First-principles data

According to HSE, Cs2RbLaF6 (#225) has a conventional cell volume of 1006 Å³ and a number of atoms in the cell of 40. According to GGA-PBEsol, Pb2Sn2Se3Te (#99) has a conventional cell volume of 231.0 Å³ and a number of formula units Z of 1. According to r²SCAN+rVV10, K4MnO3I2 (#12) has a conventional cell volume of 1188 Å³ and a number of atoms in the cell of 40. At the r²SCANh level, CdSiAs2 (Pna21) shows a conventional cell volume of 381.6 Å³ and a number of atoms in the cell of 16. According to r²SCAN, ThOs4B4 (P42/n) has a conventional cell volume of 230.8 Å³ and a number of atoms in the cell of 18. At the HSE level, Ru2CoAl4 (#166) shows a conventional cell volume (hexagonal axes, 21 atoms) of 293.3 Å³. According to HSE, Ta2V2CN (#156) has a conventional cell volume of 72.07 Å³, a number of atoms in the cell of 6 and a volume per atom of 12.01 Å³. According to PET-OMat-S (machine-learned potential), MgPbS2 (R-3m) has a conventional cell volume (hexagonal axes) of 267.7 Å³ and a number of atoms in the cell of 12.